crystal, symmetry, case, theory, remark, result
monoclinic Hf2Ti2Se5Te3, "Pm, no. 6", "sheet, 3 layers", DFT-LDA, -, D(E) averaged from about 0.2 eV below to about 0.2 eV above EF 0.322 states/eV per atom
monoclinic Y(OH)2I, "P21/m, no. 11", -, r2SCAN+rVV10, -, calculated bandgap in the monolayer limit 2.89 eV; calculated monolayer direct band gap 2.89 eV; calculated SOC-included band gap Eg of the monolayer 2.82 eV
tetragonal Rb5KSOTe, "P4mm, no. 99", -, HSE06 hybrid DFT, -, calculated smallest direct gap 1.755 eV
orthorhombic AgAu6Cd2In, "Pmmm, no. 47", no spin, r2SCAN+rVV10, -, formation energy -0.15 eV atom⁻¹
orthorhombic Yb2AlGe3, "Pnma, no. 62", -, r2SCAN meta-GGA, -, electron occupation of the 5d subshell per ytterbium atom 1.8; EF-referenced center of mass of the occupied Yb 5d partial DOS -3.83 eV; electron occupation of the 4f subshell per ytterbium atom 13.7; EF-referenced center of mass of the occupied Yb 4f partial DOS -0.29 eV; electron occupation of the 3p subshell per aluminum atom 1.9; EF-referenced center of mass of the occupied Al 3p partial DOS -4.33 eV
HfZrO4, Pc, "vacancy of Hf next to interstitial H, an ordered alloy", r2SCAN meta-GGA, the host may rearrange around v_Hf–H_i(+2); a lower state of v_Hf–H_i(+2) may be missing; the host may rearrange around v_Hf–H_i(+1), (+2/+1) CTL above the VBM 0.03 eV
orthorhombic Sr2CuO3, "Immm, no. 71", "+2% uniaxial strain along [001], other dimensions held", HSE06 hybrid DFT, without LO-TO splitting, maximum zone-center phonon frequency (no LO-TO splitting) 515 1/cm
monoclinic Ag2Al2Te3S, "C2, no. 5", F_S center, r2SCAN+rVV10 with HSE06 band edges, -, zero-phonon line for hole capture in charge state 0 1.51 eV; E_rel (h⁺ capture at q = 0) 0.95 eV; emission peak energy for radiative hole capture in charge state 0 0.56 eV; full width at half maximum of the emission band at 300 K for hole capture at charge 0 0.53 eV
Ag2Au6Si, P-62m, -, r2SCAN meta-GGA, -, volume 17.4 Å³ per atom
orthorhombic SrCaNi10, "Pmmm, no. 47", -, r2SCAN meta-GGA, -, dNN(Ni–Ni) 2.38 Å; nearest-neighbour bond length d(Ca–Ni) 2.80 Å; nearest-neighbour bond length d(Sr–Ni) 2.89 Å
CaW2Al4, I4/mmm, -, r2SCAN meta-GGA, -, Fermi-level density of states g(EF) in the presence of SOC 0.50 per eV per atom; cohesive energy with SOC 4.71 eV atom⁻¹
monoclinic HfTa2Pt2S10, "C2/m, no. 12", +0.75% biaxial strain in the (100) plane, TM, -, calculated bandgap energy 0.00 eV
orthorhombic Al3N2As, "Cmc21, no. 36", +1.5% biaxial strain in the (001) plane, DD-r2SCANH, -, calculated bandgap energy 2.93 eV
rhombohedral NaLiGe2Cl6, "R3, no. 146", -, r2SCAN+rVV10, -, E above hull 30 meV/atom; cohesive energy (E_coh) 3.28 eV atom⁻¹; density ρ 2.46 g cm⁻³
tetragonal MgMnSe2, "P-4m2, no. 115", at 300 K, r2SCAN+rVV10, -, phonon frequency at 50% of cumulative κ_lat (grain size 100 nm) 56 1/cm; phonon frequency at 90% of cumulative κ_lat (grain size 100 nm) 112 1/cm
tetragonal Nb3Se2, "I4/mmm, no. 139", -, linear response in r2SCAN, -, electron-phonon coupling constant λ 0.40
monoclinic Ta2WTe6, "C2/m, no. 12", -, r2SCAN+rVV10, -, Drude plasma energy ħΩ_p 1.44 eV; r.m.s. Fermi speed 2.82 ×10⁵ m/s; ρ0λ product 71.9 ×10⁻¹⁶ Ω m²; minimum plasma frequency 0.89 eV; ħω_p (max) 2.03 eV; product of resistivity and electron mean free path along the most favourable axis 39.6 ×10⁻¹⁶ Ω m²
triclinic C13H15Cl4N3O2Sn, "P-1, no. 2", -, r2SCAN+rVV10, -, E above hull 200 meV/atom; cohesive energy (E_coh) 4.67 eV atom⁻¹; density ρ 1.94 g cm⁻³; ΔEf with SOC -0.354 eV atom⁻¹
tetragonal Zr8NiCu3, "P4/mmm, no. 123", -, r2SCAN meta-GGA, -, Drude plasma energy ħΩ_p 3.60 eV; r.m.s. Fermi speed 4.33 ×10⁵ m/s; ρ0λ product 17.7 ×10⁻¹⁶ Ω m²; minimum plasma frequency 3.07 eV; ħω_p (max) 3.83 eV; product of resistivity and electron mean free path along the most favourable axis 14.6 ×10⁻¹⁶ Ω m²
monoclinic Tl2PbZrS4, "C2/c, no. 15", -, r2SCAN+rVV10, -, calculated bandgap energy 1.11 eV
monoclinic CsMgCl3·6H2O, "C2/c, no. 15", "(001) facet, top layer half a layer of CsCl2, then H, pattern: 1 of 2 that end so", r2SCAN meta-GGA, -, average surface energy of the two slab faces 0.21 J/m^2; energy of filled surface states above the top of the valence band 0.78 eV; mean direction-averaged surface stress (tensile positive) 0.3 N/m
orthorhombic W2RuB2, "Immm, no. 71", -, r2SCAN meta-GGA, -, Curie–Weiss θ 103 K
monoclinic CaGe4O9, "C2, no. 5", "N_O center, site 2a at 0 0.23 0, in the growth that favours it most", r2SCAN with HSE06 band edges, -, formation energy with the Fermi level at midgap 2.72 eV
hexagonal CoNiP, "P-62m, no. 189", -, r2SCAN meta-GGA, -, CIELAB lightness 77; redness (a*) -2; CIELAB b* 1; CIELAB chroma C* 3
TaNbCuAl3, R3m, +2% uniaxial strain along [1-100], r2SCAN meta-GGA, -, volume 15.2 Å³ per atom
tetragonal LiCaUF8, "I-4, no. 82", -, r2SCAN+U, -, compression modulus 48 GPa
B2 VRu, -, -, r2SCAN meta-GGA, -, magnetic moment at the V site 0.93 Bohr magnetons; magnetic moment at the Ru site -0.22 Bohr magnetons
Zn2SnSiN4, P21, -, r2SCAN+rVV10, -, volume 11.7 Å³ per atom
rhombohedral Sc2HfVO6, "R3, no. 146", -, r2SCAN+U, -, shear modulus G 80.0 GPa; modulus of elasticity in tension 209 GPa; Poisson's ratio 0.31; density ρ 5.86 g cm⁻³; B 180 GPa; universal elastic anisotropy index 0.07
tetragonal FeRhIr6, "P4/mmm, no. 123", -, r2SCAN meta-GGA, -, EFG tensor eigenvalue Vzz for Fe -0.56 ×10²¹ V/m²; η of the EFG at Fe 0.72
1L-PtSe2/Pt(110), -, -, r2SCAN+rVV10 with HSE06 band edges, "this method failed a lab check: a barrier's change between two contacts, against spectra", electron barrier height 1.11 eV; hole barrier height 0.634 eV
Zr33.33O66.67 glass (at.%), -, "Au_Zr center, mean over sites", HSE06 hybrid DFT, this method missed its lab check; a learned potential made the glass; only 3 of 6 sites gave a value, "vertical level position in the gap measured from EV, charge change -1 to 0 0.26 eV; energy separation from the vertical -1 → 0 level up to the conduction band edge 4.95 eV"